Computed values

Ti3MoIr2 [Cmmm], -1% biaxial strain in the (001) plane
functional: MACE-MPA-0 (machine-learned potential)
frequency of the lowest Γ-point optical mode (negative values denote imaginary frequencies): 87.73 1/cm